With HSE06, we obtain for a H_i center in a-Te33.33O66.67 (remark: this method failed its lab check; a learned potential made the glass) a standard deviation over sites of the transition level above valence band (+1/0) of 0.31 eV, a standard deviation over sites of the transition level above valence band (0/-1) of 0.35 eV and a standard deviation over sites of the transition level above valence band (+1/-1) of 0.10 eV.

With HSE06, we obtain for interstitial Ti in amorphous Ga2O3 (remark: this method failed its lab check; a learned potential made the glass) a standard deviation over sites of the transition level above valence band (+3/+2) of 0.45 eV, a standard deviation over sites of the transition level above valence band (+2/+1) of 0.21 eV and a standard deviation over sites of the transition level above valence band (+3/+1) of 0.20 eV.